First-principles data

Compound	Symmetry	Functional	Remark	Result
monoclinic Zr3HfSi2Ge2	Pm	PBEsol	-	conventional cell volume 143.4 Å³; number of formula units Z 1
tetragonal MgLa3	I4/mmm	r2SCAN	-	conventional cell volume 267.5 Å³; number of formula units Z 2; volume per atom 33.44 Å³
rhombohedral SbP3	R3	LAK	-	conventional cell volume (hexagonal axes, 12 atoms) 297.0 Å³; volume per atom 24.75 Å³
trirutile magnesium ditantalate	-	r2SCAN	-	conventional cell volume (Z = 2) 205.0 Å³
Ti3Zn2CuGa6	C2/m	r2SCAN	-	conventional cell volume 351.3 Å³; number of atoms in the cell 24
hexagonal SnRbP	P63mc	r2SCAN+rVV10	-	conventional cell volume (6 atoms) 185.5 Å³
monoclinic CuP2MoSe6	C2	r2SCAN+rVV10	-	conventional cell volume (Z = 2) 455.6 Å³
orthorhombic Ge2N2O	Cmc21	PBE	-	conventional cell volume (20 atoms) 285.2 Å³
hexagonal Co6BSi2	P-62m	PBEsol	-	conventional cell volume (Z = 1) 87.82 Å³; volume per atom 9.758 Å³
orthorhombic Fe4Bi2O9	Pbam	PBEsol	-	conventional cell volume 395.1 Å³; number of formula units Z 2
BiSb2As5Te6	Pm	LDA	doubtful: it relaxed to a cell whose proportions differ from the given one's by over 8%	conventional cell volume 382.4 Å³; number of formula units Z 1
rhombohedral ZnBaAsI	R-3m	rVV10	-	conventional cell volume (hexagonal axes) 799.4 Å³; number of formula units Z 6; volume per atom 33.31 Å³
orthorhombic Bi2Co2TaSc	Pmn21	PBEsol	-	conventional cell volume 223.0 Å³; number of atoms in the cell 12
ScInTe3	C2/m	r2SCAN+rVV10	-	conventional cell volume 661.0 Å³; number of atoms in the cell 20
antiperovskite Sr3SnO	Pm-3m	HSE06	-	conventional cell volume (Z = 1) 136.3 Å³; volume per atom 27.25 Å³
orthorhombic BiY3O7	Cmcm	r2SCAN	-	conventional cell volume (Z = 4) 608.1 Å³
BaYCuFeO5	P4mm	r2SCAN	-	conventional cell volume (Z = 1) 115.0 Å³; volume per atom 12.78 Å³
rhombohedral MnFe	R-3m	BEEF-vdW	not the ground state; doubtful	conventional cell volume (hexagonal axes) 63.29 Å³; number of formula units Z 3
Zn2SnO4	Imma	PET-OMAD-S (machine-learned potential)	-	conventional cell volume 652.6 Å³; number of atoms in the cell 56
LiNbO3-type magnesium titanium trioxide	R3c	MACE-MPA-0 (machine-learned potential)	-	conventional cell volume (hexagonal axes, Z = 6) 317.9 Å³
rhombohedral Al2SeS	R3m	r2SCAN+rVV10	-	conventional cell volume (hexagonal axes) 279.9 Å³; number of formula units Z 3
monoclinic ReHfSe3Te	Pm	r2SCAN+rVV10	-	conventional cell volume (Z = 2) 279.1 Å³
hexagonal tungsten mononitride	P63mc	PBEsol	-	conventional cell volume 46.37 Å³; number of atoms in the cell 4
cubic SrGeBr6	Fm-3m	HISS	-	conventional cell volume 1321 Å³; number of formula units Z 4